DFT results

compound & space group & case & method & remark & result \\
\hline
monoclinic HfTlS$_2$Cl & No. 11 & +1.5% uniaxial strain parallel to [010] & PET-OMAD-S (machine-learned potential) & - & average volume per atom 25.7 A^3/atom \\
monoclinic CrMgBaF$_7$ & No. 14 & - & r²SCAN+U & - & effective hole mass 10° away from the [101] direction 45 m_e \\
monoclinic Sc$_2$Sb$_2$SeS$_5$ & No. 6 & - & BEEF-vdW & - & hole effective mass (harmonic mean over directions) 0.867 m_e; ΔH$_{mix}$ relative to ScSbSe$_3$ (P21/m) and ScSbS$_3$ (P21/m) -0.081 meV atom⁻¹ \\
monoclinic VLa$_2$N$_3$ & No. 15 & - & r2SCAN & - & 5d orbital population per La atom (occupied states) 1.5; occupied La 5d band center relative to the Fermi level -3.28 eV; 4f orbital population per La atom (occupied states) 0.2; occupied La 4f band center relative to the Fermi level -2.77 eV; 3d orbital population per V atom (occupied states) 3.3; occupied V 3d band center relative to the Fermi level -3.55 eV \\
wurtz-stannite MgCu$_2$SiSe$_4$ & - & - & r2SCAN & - & electron band mass 0.19 m_e \\
orthorhombic NbPS & No. 71 & - & r2SCAN & - & bulk modulus K 150 GPa \\
rhombohedral Be$_2$SrRb$_2$H$_8$ & No. 166 & - & r²SCAN+rVV10 & - & principal component of the electric field gradient at the rubidium site 0.90 ×10²¹ V/m²; Rb quadrupolar asymmetry parameter η$_Q$ 0.00; unsigned quadrupole coupling constant (QCC) of Rb 2.89 MHz; highest NQR transition frequency for Rb 1.45 MHz; principal component of the electric field gradient at the strontium site -3.49 ×10²¹ V/m²; Sr quadrupolar asymmetry parameter η$_Q$ 0.00 \\
non-crystalline zirconium hafnium oxide (Hf/(Zr+Hf) = 0.15) & - & - & r²SCAN+rVV10 & a learned potential made the glass & electronic contribution to the dielectric constant 4.64; ε$_s$ 21.8 \\
tetragonal Co$_2$GdSi$_2$ & No. 139 & - & r2SCAN & - & Gd 5d projected DOS at the Fermi level (states/eV per Gd atom) 0.48; Gd 4f projected DOS at the Fermi level (states/eV per Gd atom) 0.023; Co 3d projected DOS at the Fermi level (states/eV per Co atom) 0.53; Si 3p projected DOS at the Fermi level (states/eV per Si atom) 0.15 \\
monoclinic GeSi$_7$As$_6$ & No. 12 & - & r²SCAN0 & - & calculated minimum direct energy gap 2.09 eV; density 3.54 g cm⁻³; energy relative to the most stable decomposition products 29 meV atom⁻¹ \\
TaIrSi & Pnma & - & r²SCAN+SOC & The undoped crystal's own electrons and holes change the coefficient by 10 μV/K or more up to 10²¹ per cm³ at 300 K, up to 10²¹ at 600 K and up to 10²¹ at 900 K, and the second set's often at heavier doping and lower temperature too. Those values, of which some even have their sign reversed, hang on the overlap, and on giving electrons and holes the same relaxation time. HSE06 gives these bands no gap & undoped Seebeck coefficient at 300 K 0 μV K⁻¹; undoped Seebeck coefficient at 600 K -2 μV K⁻¹; undoped Seebeck coefficient at 900 K -5 μV K⁻¹ \\
monoclinic NbK$_2$Br$_2$Cl$_4$ & No. 12 & - & r²SCAN+rVV10 & - & energy above the hull (EAH) 3 meV atom⁻¹; cohesive energy 3.68 eV per atom; density 3.11 g cm⁻³ \\
monoclinic K$_4$HBrCl$_2$ & No. 10 & - & r²SCAN+rVV10 & - & electron band mass 0.98 m_e \\
TiCuGeSi & P4/nmm & - & r2SCAN & - & C$_{11}$ 236 GPa; C$_{12}$ 111 GPa; C$_{13}$ 85.2 GPa; C$_{33}$ 193 GPa; C$_{44}$ 104 GPa; C$_{66}$ 113 GPa \\
P-3m1 CaI2(0001) on I41/amd ThCl4(100) & - & - & r²SCAN+rVV10 with HSE06 band edges & - & valence band offset of CaI$_2$ with respect to ThCl$_4$ 2.42 eV; conduction band offset of CaI$_2$ with respect to ThCl$_4$ 1.63 eV \\
orthorhombic PtK$_2$P$_2$ & No. 63 & - & r2SCAN & - & frequency of the lowest Γ-point optical mode (negative values denote imaginary frequencies) 28.82 cm-1 \\